{"compound": "CMo2Sn", "space_group": "R3m", "method": "DFT (PBEsol)", "volume [Å^3/atom]": 14}
{"compound": "SrMg (110) [Pm-3m] covered by Na (110) [Im-3m]", "method": "r²SCAN+rVV10", "W_sep [J m-2]": 0.761, "shortest distance across the interface [angstrom]": 3.45, "contact potential difference [eV]": -0.0341}
{"compound": "TaNb3In2C2", "space_group": "P3m1", "method": "DFT (r2SCAN)", "average Bader charge of Ta [e]": 1.29, "average Bader charge of Nb [e]": 1.21, "average Bader charge of In [e]": -0.53, "average Bader charge of C [e]": -1.93}
{"compound": "CrIr2Zn2", "space_group": "I4/mmm", "method": "DFT (r2SCAN)", "absolute value of the spin moment μS at the Cr site (SOC included) [μB]": 2.41}
{"compound": "NaCrGe2O6", "space_group": "C2/c", "method": "r²SCAN+U", "main component Vzz of the EFG tensor at Na [×10²¹ V/m²]": 1.10, "electric field gradient asymmetry η at the sodium nucleus": 0.34, "size of the Na NMR quadrupolar coupling CQ [MHz]": 2.78, "highest Na NQR frequency [MHz]": 1.41, "main component Vzz of the EFG tensor at Cr [×10²¹ V/m²]": -0.82, "electric field gradient asymmetry η at the chromium nucleus": 0.95}
{"compound": "2H-molybdenum(IV) selenide", "space_group": "P63/mmc", "system": "evaluated at temperature T = 300 K", "method": "r²SCAN+rVV10", "cutoff frequency for 50% of the phonon heat transport [1/cm]": 61, "cutoff frequency for 90% of the phonon heat transport [1/cm]": 126}
{"compound": "nickel cobalt oxide (NiCo2O4)", "space_group": "I41/amd", "method": "vdW-DF", "average DOS within approximately ±0.4 eV of the Fermi level [states/eV per atom]": 0.566, "spin polarisation near the Fermi level [%]": -63.09, "largest on-site spin moment [μB]": 1.314}
{"compound": "Be3Pb3S2Se4", "space_group": "Cm", "system": "under uniaxial strain of -0.75% in the [010] direction", "method": "DFT (PBEsol)", "volume [Å^3/atom]": 24}
{"compound": "Ag3Br3F", "space_group": "Cmcm", "method": "r²SCAN+rVV10", "E_form [eV/atom]": -0.6}
{"compound": "Ca2YW2O8(AsO4)", "space_group": "I41/a", "method": "DFT (r2SCAN)", "Bader volume averaged over Ca sites [Å3]": 11.6, "Bader volume averaged over Y sites [Å3]": 11.9, "Bader volume averaged over W sites [Å3]": 9.7, "Bader volume averaged over As sites [Å3]": 7.0, "Bader volume averaged over O sites [Å3]": 13.6}
{"compound": "LaN4ReSr", "space_group": "P21/m", "method": "DFT (r2SCAN)", "E_form [eV/atom]": -1.1}
{"compound": "BaCl4LiTl", "space_group": "P21/m", "method": "r²SCAN+rVV10", "average Bader charge of Li [e]": 0.89, "average Bader charge of Tl [e]": 0.77, "average Bader charge of Ba [e]": 1.60, "average Bader charge of Cl [e]": -0.81}
{"compound": "MoRh2Pt6", "space_group": "P42/mnm", "method": "DFT (r2SCAN)", "main component Vzz of the EFG tensor at Mo [×10²¹ V/m²]": -1.47, "size of the Mo NMR quadrupolar coupling CQ [MHz]": 0.784, "highest Mo NQR frequency [MHz]": 0.233, "main component Vzz of the EFG tensor at Rh [×10²¹ V/m²]": -1.51, "electric field gradient asymmetry η at the rhodium nucleus": 0.50}
{"compound": "SrIn2O4 (100) [Pnma] on a WSe2 (0001) [P63/mmc] substrate", "method": "r²SCAN+rVV10 with HSE06 band edges", "valence band offset of SrIn2O4 with respect to WSe2 [eV]": -1.60, "conduction band offset of SrIn2O4 with respect to WSe2 [eV]": 0.47}
{"compound": "melilite-type Ba2Ge2O7Zn", "method": "hybrid DFT (HSE06)", "total magnetic moment per atom [μB/atom]": 0.0}
{"compound": "PtPd8Sn2", "space_group": "Immm", "system": "(001) surface, 5.9 Å film", "method": "r²SCAN+SOC", "calculated bandgap [eV]": 0.0}
{"compound": "CMg2NTi4", "space_group": "P-3m1", "method": "DFT (r2SCAN)", "elastic shear modulus [GPa]": 69.3, "tensile modulus [GPa]": 172, "Poisson's ratio (μ)": 0.24, "density [g/cc]": 3.67, "B [GPa]": 108, "universal elastic anisotropy index": 0.99}
{"compound": "Ga3I7Zr", "space_group": "Cm", "method": "r²SCAN+rVV10", "main component Vzz of the EFG tensor at Zr [×10²¹ V/m²]": -0.61, "electric field gradient asymmetry η at the zirconium nucleus": 0.46, "size of the Zr NMR quadrupolar coupling CQ [MHz]": 2.60, "highest Zr NQR frequency [MHz]": 0.752}
{"compound": "Ti6Ga2Ge4C3", "space_group": "C2/c", "method": "DFT (r2SCAN)", "density [g/cc]": 5.73, "energy relative to competing phases [meV atom⁻¹]": 56, "cohesive energy of the solid [eV/atom]": 5.47, "total density of states (TDOS) at EF [per eV per atom]": 0.42}
{"compound": "BaMgS4Si", "space_group": "P21/m", "method": "DFT (r2SCAN)", "low-frequency dielectric constant": 14}
{"compound": "TiAgZn", "space_group": "P4/nmm", "method": "DFT (r2SCAN)", "main component Vzz of the EFG tensor at Zn [×10²¹ V/m²]": -2.48, "electric field gradient asymmetry η at the zinc nucleus": 0.00, "size of the Zn NMR quadrupolar coupling CQ [MHz]": 7.32, "highest Zn NQR frequency [MHz]": 2.19}
{"compound": "AlBa2Ge4Mg3", "space_group": "P-4m2", "method": "DFT (r2SCAN)", "average Bader charge of Ba [e]": 1.21, "average Bader charge of Mg [e]": 1.51, "average Bader charge of Al [e]": 1.08, "average Bader charge of Ge [e]": -2.01}
{"compound": "CoMo2NiPt3", "space_group": "P21/m", "method": "DFT (r2SCAN)", "E_form [eV/atom]": -0.2}
{"compound": "TiTaMoRu", "space_group": "F-43m", "system": "Bi substituting for Ta, 1 in 8", "method": "SCAN+rVV10", "average DOS within approximately ±0.4 eV of the Fermi level [states/eV per atom]": 0.717}